GGA-PBEsol gives K₂YBiS₄ in No. 10 a calculated min. direct gap of 2.236 eV.